Computed values

At the r2SCAN+D3(BJ) level, ordered NbMo0.5W0.5Se4 (Pmm2, orthorhombic) shows a unit-cell volume (12 atoms) of 254.7 Å³ and a volume per atom of 21.23 Å³.
At the HSE06+D3 level, C32H22O2 (P21/c, monoclinic) shows a volume of the unit cell (112 atoms) of 1079 Å³.
According to r²SCAN, TiCdTeO6 (P312, trigonal) has a unit cell volume of 110.9 Å³ and a number of formula units Z of 1.
According to PBEsol, PbGeSi (P-3m1, trigonal) has a volume of the conventional unit cell of 155.8 Å³ and a number of formula units Z of 2.
According to PBE, the Mg-Er-Mn-Ni compound Mg2ErMn6Ni3 (P-1, triclinic) has a cell volume of 174.5 Å³ and a number of atoms in the cell of 12.
At the r²SCAN level, In2Ga2Te3S (Cmcm) shows a conventional cell volume of 938.1 Å³, a number of formula units Z of 4 and a volume per atom of 29.32 Å³.
At the LDA level, L10 NiPt (P4/mmm) (remark: doubtful) shows a cell volume (Z = 1) of 24.88 Å³.
According to r2SCAN+U, CuRa2Si2O7 (P-421m, tetragonal) has a unit cell volume (Z = 2) of 384.7 Å³.
According to MS1, the cobalt platinum oxide CoPt3O6 (Cmmm, orthorhombic) (remark: not the ground state) has a cell volume V of 224.5 Å³, a number of formula units Z of 2 and a volume per atom of 11.22 Å³.
According to TM, Al3N2P (Cmc21, orthorhombic) has a volume of the unit cell (24 atoms) of 309.6 Å³.
According to HSE06, the rubidium chromium oxide RbCr3O8 (C2/m, monoclinic) has a volume of the unit cell of 388.6 Å³ and a number of atoms in the cell of 24.
At the r2SCAN+D3(BJ)-ATM level, the lithium silver oxide LiAgO (Cmmm, orthorhombic) shows a unit cell volume (12 atoms) of 143.0 Å³.
At the r²SCAN level, the K-Hg compound K3Hg11 (Immm, orthorhombic) shows a conventional cell volume (Z = 2) of 824.9 Å³.
At the r²SCAN level, the beryllium lead sulfide BePb4S5 (R-3m, rhombohedral) shows a cell volume V (hexagonal axes) of 706.9 Å³ and a number of formula units Z of 3.
According to vdW-DF-cx, the barium molybdenum oxide Ba3Mo2O9 (R-3m, rhombohedral) has a unit cell volume (hexagonal axes, 42 atoms) of 582.4 Å³ and a volume per atom of 13.87 Å³.
According to r2SCAN+U, the zirconium molybdenum oxide ZrMoO4 (I41/amd, tetragonal) has a unit cell volume (24 atoms) of 252.7 Å³ and a volume per atom of 10.53 Å³.